Calculated properties

According to r2SCAN, Mo3AsP2 [P-6m2] has a ρ(300 K) of 12.9 μΩ cm.
At the PBEsol level, tetragonal Ti2Ge [P4/nmm] shows a ρ(300 K) of 41.7 μΩ cm.
According to PBEsol, hexagonal Ba2Zn2SiSn [P-6m2] has a ρ(300 K) of 62.1 μΩ cm.
At the PBEsol level, SrPd [Cmcm] (remark: doubtful) shows a ρ(300 K) of 23.0 μΩ cm.
At the PBEsol level, trigonal Si2CGe [P3m1] ((0001) plane strained biaxially by +0.8%) shows a ρ(300 K) of 63.9 μΩ cm.
According to PBEsol+SOC, B2 ZrOs has a ρ(300 K) of 4.6 μΩ cm.
According to PBEsol, cubic AgAuSn [F-43m] has a ρ(300 K) of 19.3 μΩ cm.
At the PBEsol level, orthorhombic Sc2ZrIn [Pmm2] shows a ρ(300 K) of 45.4 μΩ cm.
According to r2SCAN, tetragonal Ir2PdSi2 [P4/mbm] has a ρ(300 K) of 21.3 μΩ cm.
At the r2SCAN level, orthorhombic BaGe [Cmcm] shows a ρ(300 K) of 66.0 μΩ cm.
According to r2SCAN, DyRh2Si2 [I4/mmm] has a ρ(300 K) of 18.0 μΩ cm.
At the PBEsol level, hexagonal Au3Ni [P63/mmc] shows a ρ(300 K) of 4.6 μΩ cm.
At the PBEsol level, tetragonal YCuSi [P4/nmm] shows a ρ(300 K) of 34.0 μΩ cm.
According to PBEsol, orthorhombic TaCu [Pmmn] has a ρ(300 K) of 22.2 μΩ cm.
According to PBEsol, orthorhombic Ba2Cu3P [Pmm2] has a ρ(300 K) of 31.6 μΩ cm.
According to PBEsol, tetragonal ScAlGa [I4/mmm] has a ρ(300 K) of 17.8 μΩ cm.